Calculated properties

Ag4O3S3 (space group P1) by M11 -> calculated Eg 5.15 eV
Ni5ScTi4 (space group P4/mmm) by r2SCAN -> cell volume per atom 13.9 Å³ per atom
I8Li5Mn (space group Cmmm) by HSE06 -> calculated lowest direct bandgap 0.42 eV
CuGeLiSe3 (space group P1), 2 + 2 superlattice by HSE06 -> calculated Eg 1.08 eV
AgAu2 (space group Immm) by r2SCAN -> unscreened Drude plasma frequency ħω_p 8.39 eV, plasmonic quality factor −ε1/ε2 at 633 nm 5.7, solar absorptance αs (opaque) 19 %, daylight transmittance of a 10 nm film 64 %, average interband contribution to Im(ε) in the 800–2500 nm range 15
Cl6CoRbSc (space group C2) by r²SCAN+U+rVV10 shifted to the HSE06 gap -> photon energy hν at the 1 per micron onset of direct absorption 4.63 eV, calculated absorption onset relative to the band gap 0.14 eV, photon energy hν at the 10 per micron onset of direct absorption 5.22 eV, coefficient of direct absorption for 589 nm light 0.00 per μm, photovoltaic efficiency limit of a 0.5 μm film from direct optical transitions 0.0 %
Al9CaY2 (space group R-3m) by r2SCAN -> real permittivity ε′ at 633 nm -13, imaginary dielectric function ε2(633 nm) 27
Ag2GeHfO5 (space group Pnma) by r2SCAN -> ΔHf -1.91 eV atom⁻¹
AsSeSi (space group Pnna), hole carriers by HSE06 + spin-orbit coupling -> S (300 K, doping 1e+18 cm⁻³) 651 uV/K, S (300 K, doping 1e+19 cm⁻³) 453 uV/K, S (300 K, doping 1e+20 cm⁻³) 258 uV/K, S (300 K, doping 1e+21 cm⁻³) 90 uV/K
Al2CoPt (space group P4/mmm) by r2SCAN -> average interband contribution to Im(ε) in the 800–2500 nm range 14
Ba2GaSn3 (space group Cm) by r2SCAN -> unscreened Drude plasma frequency ħω_p 2.91 eV, minimum unscreened plasma energy over polarizations 2.64 eV, lowest plasmon energy 10.55 eV, solar absorptance αs (opaque) 57 %, daylight transmittance of a 10 nm film 26 %, hyperbolic spectral bandwidth Δ(ħω) 0.00 eV
PdPt2Se4 (space group Fd-3m) by r2SCAN -> density of states at the Fermi level with spin-orbit coupling 0.17 per eV per atom
Ba3LiO9Pu2 (space group Cm) by r2SCAN -> total magnetic moment per atom 0.07 μ_B/atom
RhVZr2 (space group P4/mmm) by r2SCAN -> interband contribution to ε2 at 0.5 eV 75, interband contribution to ε2 at 0.75 eV 57, interband contribution to ε2 at 1 eV 34, interband contribution to ε2 at 1.25 eV 30, interband contribution to ε2 at 1.5 eV 30, interband contribution to ε2 at 2 eV 22
wolframite-type MgMoO4, nitrogen atom occupying an oxygen lattice site, site 4g at 0.24 0.12 0.6 by r²SCAN with HSE06 band edges (remark: further charges may be stable) -> (3+/2+) charge transition level above the VBM 1.32 eV, (3+/2+) charge transition level below the CBM 2.63 eV, (2+/1-) charge transition level above the VBM 1.80 eV, (2+/1-) charge transition level below the CBM 2.15 eV
KGeAs (space group P63mc), (11-20) surface by r²SCAN+rVV10 -> E_surf 0.62 J/m²
CuPdSc (space group Cmcm) by r2SCAN -> Bader partial charge averaged over Sc sites 1.61 e, Bader partial charge averaged over Pd sites -1.32 e, Bader partial charge averaged over Cu sites -0.28 e
Ca2CrNbO6 (space group P21/c), at 600 K by r²SCAN+U -> median mean free path (MFP) of heat-conducting phonons 21 nm, median group velocity of heat-carrying phonons 3.9 km/s, median relaxation time of heat-carrying phonons 4.0 ps
C3NSe4Y8 (space group R-3m) by r2SCAN -> absorption cross section per particle volume (C_abs/V) for a small sphere immersed in water, 400 to 700 nm 11 μm²/μm³, absorption cross section per particle volume (C_abs/V) for a small sphere immersed in water, 700 to 1350 nm 2.9 μm²/μm³
K2O3SW (space group C2/m) by r²SCAN + spin-orbit coupling -> r2SCAN Eg w/ SOC 3.81 eV
NaLiInF5 (space group C2/c) by r2SCAN -> valence-band separation Ev1 − Ev2 0.00 eV
GaSn3C3N (space group Pm) by HSE06 -> a 5.654 Å, lattice parameter b 3.489 Å, cell length c 6.003 Å, density ρ 6.671 g cm⁻³, mean nearest-neighbor separation 2.096 Å, lattice parameter β (conventional cell) 90.12 deg
Cu2GeHgSTe3 (space group Cm), CB electrons by HSE06 + spin-orbit coupling -> maximum power factor per unit relaxation time (PF/τ) at 300 K 2.4 ×10¹⁰ W/(m K² s), maximum power factor per unit relaxation time (PF/τ) at 600 K 8.8 ×10¹⁰ W/(m K² s), maximum power factor per unit relaxation time (PF/τ) at 900 K 18 ×10¹⁰ W/(m K² s)
pseudocubic P4Si3 (space group P-43m), aluminum atom occupying a silicon lattice site by DD-RSH-CAM -> (0/1-) charge transition level above the VBM 0.04 eV, (0/1-) charge transition level below the CBM 0.88 eV
As2GeK2 (space group Ibam), at 300 K by r²SCAN+rVV10 -> median speed of the phonons responsible for heat conduction along the hardest heat-flow direction 1.3 km/s, κ-weighted median phonon lifetime for transport along the least conductive direction 7.9 ps
B4NiPr (space group I4/mmm) by r2SCAN -> zz component of the Ni electric-field-gradient tensor in its principal axis system -3.36 ×10²¹ V/m², EFG asymmetry (Ni) 0.90, absolute value of the nuclear quadrupole coupling constant of nickel 13.2 MHz, highest pure quadrupole resonance frequency of nickel 7.43 MHz
Al6GaP7 (space group R3m) by r2SCAN -> cell volume per atom 20.4 Å³ per atom
CsAgO (space group I4/mmm) by r²SCAN+rVV10 -> per-axis rms displacement of Cs atoms from equilibrium at 0 K 0.047 Å, per-axis rms displacement of Ag atoms from equilibrium at 0 K 0.046 Å, per-axis rms displacement of O atoms from equilibrium at 0 K 0.067 Å
La2Ir2Ge (space group C2/c) by r2SCAN -> minimum Ir–Ge interatomic distance 2.58 Å, minimum La–Ir interatomic distance 2.97 Å
CeCu5Au (space group Pnma) by r2SCAN -> total magnetic moment per atom 0.00 μ_B/atom
Ba2RhPt (space group Amm2) by r2SCAN -> unscreened Drude plasma frequency ħω_p 3.12 eV, minimum unscreened plasma energy over polarizations 1.93 eV, lowest plasmon energy 7.20 eV, solar absorptance αs (opaque) 57 %, daylight transmittance of a 10 nm film 34 %, hyperbolic spectral bandwidth Δ(ħω) 0.00 eV
amorphous Ge31As18Se27Te24 by r2SCAN (remark: a learned potential made the glass) -> static relative permittivity εr 16.335